| crystal | symmetry | method | elastic stiffness C44 [GPa] | elastic stiffness C55 [GPa] | elastic stiffness C66 [GPa] |
|---|---|---|---|---|---|
| Sc4SiCBi | Cmcm | r2SCAN | 32.6 | 83.2 | 31.7 |